First-principles data

Calculations on SrMn(PO₄)₂ (P-1, #2) with r²SCAN+U yield a Curie temperature of 7.5 K, a TMF of 22 K, a ΘCW of 22 K and a bandwidth of spin-wave excitations of 6.7 meV.